First-principles data

tetragonal PdRh2Nb3 [P4/mmm] by r2SCAN => states at the Fermi level 0.78 per eV per atom